{"formula": "TiNb2In", "sg": "No. 123", "xc": "DFT (r2SCAN)", "ħω_p (intraband, unscreened) [eV]": 4.17, "unscreened plasma energy (minimum over polarisation directions) [eV]": 3.51, "lowest plasmon frequency [eV]": 18.14, "plasmonic figure of merit −ε′/ε″ at 633 nm": 0.01, "solar absorptivity of the opaque material [%]": 39, "visible light transmission (VLT) through a 10 nm film [%]": 18}
{"formula": "Fr2Pu2O7", "sg": "No. 12", "xc": "r2SCAN+U", "energy above the ground-state hull [meV atom⁻¹]": 0.0, "density [g/cm3]": 7.93}
{"formula": "Bi2Sb2SSeTe4", "sg": "No. 8", "xc": "HSE06+D3(BJ)", "theoretical electronic band gap [eV]": 0.82}
{"formula": "MgZn2Se3", "sg": "No. 36", "xc": "an optimally tuned hybrid (PBE-based)", "optimally tuned αSR [%]": 40.6, "Wannier function spread (tuning orbital) [Å²]": 2.25}
{"formula": "tetradymite (Bi2Te2S)", "sg": "R-3m", "case": "+2.4% shear strain between [11-20] and [0001]", "xc": "r2SCAN+rVV10", "lowest zone-centre optic mode frequency (negative when imaginary) [cm-1]": 35.23}
{"formula": "BaSrBiO4", "sg": "No. 107", "xc": "DFT (r2SCAN)", "heat of formation [eV atom⁻¹]": -2.19}
{"formula": "Sc2HfAs2", "sg": "No. 127", "xc": "DFT (r2SCAN)", "total magnetic moment per atom [μ_B/atom]": 0.00}
{"formula": "Au4SnBi", "sg": "No. 216", "xc": "DFT (r2SCAN)", "elastic constant C11 [GPa]": 121, "elastic constant C12 [GPa]": 96.9, "elastic constant C44 [GPa]": 17.7}
{"formula": "TiRh3Ge2", "sg": "P63/mmc", "xc": "DFT (r2SCAN)", "Ti 3d contribution to N(EF) in states per eV per Ti atom": 1.04, "Rh 4d contribution to N(EF) in states per eV per Rh atom": 0.24, "Ge 4s contribution to N(EF) in states per eV per Ge atom": 0.021, "Ge 4p contribution to N(EF) in states per eV per Ge atom": 0.15}
{"formula": "Ba2ZnSi", "sg": "P21/m", "xc": "DFT (r2SCAN)", "mean imaginary dielectric constant ε₂ due to interband transitions at wavelengths of 800 to 2500 nm": 16}
{"formula": "CaAuZn3", "sg": "No. 107", "xc": "DFT-PBEsol", "lowest zone-centre optic mode frequency (negative when imaginary) [cm-1]": 69.69, "basal-plane ρe-ph at 300 K [μΩ·cm]": 13.07, "ρc (phonon-limited, 300 K) [μΩ·cm]": 17.63, "electron-phonon coupling constant λ": 0.527, "electronic MFP λe (T = 300 K) [nm]": 7.444}
{"formula": "Hf3SiO8", "sg": "No. 121", "case": "Al substitutional on Hf (AlHf), 4d site at (0, 0.5, 0.25)", "xc": "hybrid DFT (HSE06)", "remark": "further charges may be stable", "E(+1/-1) - E_VBM [eV]": 0.67, "E_CBM - E(+1/-1) [eV]": 5.65}
{"formula": "HfNBr on Mo0.5W0.5Se2", "xc": "r2SCAN+rVV10 with HSE06 band edges", "conduction band step from Mo0.5W0.5Se2 to HfNBr [eV]": -0.356}
{"formula": "Ca2ZnN2(001)/MgS(100) interface", "xc": "r2SCAN+rVV10", "separation work [J m⁻²]": 1.45, "shortest interatomic distance across the interface [Å]": 2.35, "interfacial dipole [eV]": -3.14}
{"formula": "AgIn2AsS2", "sg": "I-4m2", "case": "S on As's site", "xc": "r2SCAN+rVV10 with HSE06 band edges", "E(+1/0) - E_VBM [eV]": 0.79, "E_CBM - E(+1/0) [eV]": 0.01}
{"formula": "Cr5S4", "sg": "No. 87", "xc": "PET-OMat-S (machine-learned potential)", "remark": "not the ground state", "stiffness matrix element C44 [GPa]": 102.2, "Voigt-Reuss-Hill Poisson ratio ν_VRH": 0.056, "longitudinal sound speed in the polycrystalline material [km s⁻¹]": 5.673, "shear sound speed (polycrystalline) [km s⁻¹]": 3.891, "θD from elastic constants [K]": 530.6}